First-principles data

compound	symmetry	system	functional	remark	result
garnet-type Ca3In2Si3O12	-	Sn substitutional on In (Sn_In), at the chemical potential limit most favorable to the defect	r²SCAN with HSE06 band edges	-	defect formation energy at the valence band maximum (q = +1) -3.41 eV; defect formation energy at the valence band maximum (q = -1) 6.26 eV
Sr4ZnAl3	Pmm2	-	r2SCAN	-	EFG V_zz (Zn) -7.53 ×10²¹ V/m²; η of the EFG at Zn 0.15; absolute value of the nuclear quadrupole coupling constant of zinc 22.2 MHz; frequency of the uppermost Zn NQR line 6.64 MHz
CsAu	Pm-3m	at 8 GPa	rSCAN	doubtful	CBM effective mass 0.18 m_e
C16H9ClO4	P-1	-	r²SCAN+rVV10	-	energy above hull (E_hull) 265 meV atom⁻¹; cohesive energy per atom 5.46 eV/atom; ρ 1.64 g/cm³